First-principles data

Task: estimate the MACE-MPA-0 (machine-learned potential) result for α-cristobalite SiO2 in P41212.
Answer: cell volume V (12 atoms) 186.1 Å³

Q: What does DFT-PBEsol give for Cs2Rb2Cu2PAs in Pm?
A: The volume of the unit cell is 246.5 Å³ and the number of formula units Z is 1.

Q: What does r2SCAN+rVV10 give for K2LiPaTe4 in P2/m?
A: The unit-cell volume is 273.8 Å³, the number of formula units Z is 1 and the volume per atom is 34.23 Å³.

Task: estimate the DFT-PBEsol result for Al<sub>8</sub>W in I4/mmm.
Answer: unit-cell volume (18 atoms) 282.8 Å³ and volume per atom 15.71 Å³

Task: estimate the DFT-r2SCAN result for Sc5S6 in C2/m.
Answer: volume of the unit cell 418.9 Å³, number of formula units Z 2 and volume per atom 19.04 Å³

Task: estimate the MACE-MPA-0 (machine-learned potential) result for ScLa<sub>2</sub>Mg<sub>5</sub> in I4/mmm.
Answer: cell volume 431.0 Å³ and number of formula units Z 2

Q: What does PW91+U give for Mn2Ta2O7 in Fd-3m (remark: not the ground state)?
A: The cell volume (Z = 8) is 1114 Å³.

Q: What does DFT-r2SCAN give for CsMoO<sub>4</sub>H in P2<sub>1</sub>/c?
A: The volume of the unit cell is 513.2 Å³ and the number of formula units Z is 4.

Task: estimate the r2SCAN+U result for FeCdF<sub>5</sub> in C2/c.
Answer: cell volume V 396.2 Å³ and number of formula units Z 4

Task: estimate the SevenNet-0 (machine-learned potential) result for InLuOS in Cmme.
Answer: volume of the conventional unit cell 294.8 Å³, number of atoms in the cell 16 and volume per atom 18.43 Å³

Task: estimate the DFT-r2SCAN result for ZrHfAs<sub>2</sub>S<sub>2</sub> in Imm2.
Answer: unit cell volume 229.6 Å³ and number of formula units Z 2

Q: What does SevenNet-0 (machine-learned potential) give for palladium monosilicide (PdSi) in P4/nmm?
A: The conventional cell volume is 57.73 Å³ and the number of atoms in the cell is 4.

Q: What does PET-MAD-S 1.6 (machine-learned potential) give for Cs2WTlF6 in Fm-3m?
A: The conventional cell volume is 825.5 Å³ and the number of atoms in the cell is 40.

Q: What does r2SCAN+U give for Mn<sub>4</sub>CaO<sub>8</sub> in P-1?
A: The unit cell volume (13 atoms) is 164.7 Å³.

Task: estimate the rev-vdW-DF2 result for lead(IV) sulfide (PbS<sub>2</sub>) in I4/mcm.
Answer: volume of the conventional unit cell 284.0 Å³ and number of atoms in the cell 12

Q: What does DFT-PBEsol give for ordered Mg<sub>0.5</sub>Cd<sub>0.5</sub>Se in I-42d?
A: The cell volume V (16 atoms) is 434.3 Å³.